| Compound | Symmetry | Theory | Intraband plasma frequency [eV] | √⟨v_F²⟩ [×10⁵ m/s] | ρλ [×10⁻¹⁶ Ω m²] | Smallest intraband plasma frequency [eV] | Largest principal value of ω<sub>p</sub> [eV] | ρλ product along the best axis [×10⁻¹⁶ Ω m²] |
|---|---|---|---|---|---|---|---|---|
| intermetallic TaNb<sub>4</sub>V | No. 164 | r²SCAN | 5.03 | 4.07 | 8.90 | 4.72 | 5.61 | 7.42 |